* FeB [I41/amd]: MACE-MPA-0 (machine-learned potential) volume of the conventional unit cell 124.6 Å³, number of formula units Z 8
* MgGeAs2 [R-3m]: r²SCAN volume of the conventional unit cell (hexagonal axes, Z = 3) 238.7 Å³